Computed values

Sr₂MgSn₂ (C2/m) by r²SCAN => average volume per atom 31.9 Å3/atom
zinc-blende ZnTe(100)/tetragonal CdSnAs₂(100) interface, fit 3 by HSE06 (remark: not checked against measurements) => valence band offset of ZnTe with respect to CdSnAs₂ -0.50 eV, conduction band offset of ZnTe with respect to CdSnAs₂ 1.35 eV
Bi2Ge2S5 (P-3m1), electrons by HSE06 + SOC => maximum power factor divided by relaxation time at 300 K 2.4 ×10¹⁰ W/(m K² s), maximum power factor divided by relaxation time at 600 K 11 ×10¹⁰ W/(m K² s), maximum power factor divided by relaxation time at 900 K 23 ×10¹⁰ W/(m K² s)
Li₂TlAsI₆ (R3̄) by MACE-MPA-0 (machine-learned potential) (remark: without LO-TO splitting) => highest optical phonon frequency at Γ 215 cm-1
C₄H₇N₃O₂ (P2₁/c) by r2SCAN+rVV10 => b-axis hole mass m_h,b 3.9 m₀, hole eff. mass (16° from [101]) 5.2 m₀, hole eff. mass (14° from [101̄]) 6.2 m₀
La₂ZnAs₄ (I4̄m2) by r²SCAN => EFG V_zz (La) -6.30 ×10²¹ V/m², η_Q(La) 0.87, magnitude of the La quadrupole coupling constant 31.4 MHz, frequency of the uppermost La NQR line 6.18 MHz, EFG V_zz (Zn) -0.11 ×10²¹ V/m², η_Q(Zn) 0.00
amorphous HfO₂–largely disordered PbPt interface, interfacial oxygen 4.5 nm⁻² by r2SCAN with HSE06 band edges (remark: a learned potential made the glass; doubtful) => p-SBH 2.616 eV
InHf₂(PO₄)₃ (R3̄c) by r²SCAN => P–O nearest-neighbor distance 1.53 Å, Hf–O nearest-neighbor distance 2.05 Å, In–O nearest-neighbor distance 2.90 Å
CsAg(BF4)2 (R-3) by r²SCAN => average volume per atom 15.8 Å3/atom
Pd₄Ag₂AlGa (Pmmm), (1,1) superlattice by r²SCAN => calculated E_gap 0.00 eV
Li₂AlH₅ (Cmcm) by r²SCAN => electron effective mass along a 0.53 m₀, conduction-band effective mass along c 0.60 m₀, effective mass of electrons along the crystallographic b axis 0.62 m₀
Pb₄GaSb₃O₁₃ (R3m), Sb-121 Moessbauer spectrometry by r²SCAN => Sb isomer shift relative to InSb 8.14 mm/s, antimony nuclear quadrupole coupling e²Qq 5.76 mm/s, EFG V_zz (Sb) -13.1 ×10²¹ V/m², η_Q(Sb) 0.03
CdGa₂O₄ spinel by r2SCAN+rVV10 => mass density 6.62 g/cm^3, energy relative to competing phases -10 meV atom⁻¹, atomisation energy per atom 4.60 eV per atom; vs expt.: density = 6.62 g/cm³ (spinel, X-ray density)
SrPdTe (P6̄m2) by HSE06 => calculated E_gap 0.00 eV
AlSiAsS (P3m1) by r2SCAN+rVV10 => area-normalized exfoliation energy 15.1 meV Å⁻², per-atom exfoliation energy 43 meV atom⁻¹, exfoliation energy relative to a lower-energy bulk stacking 16.3 meV Å⁻², ΔV_vac across the monolayer 0.79 eV
Ca₂Cu₇Ga (P4̄m2) by r²SCAN => Re(ε) at 633 nm -15, ε_2 at 633 nm 8.7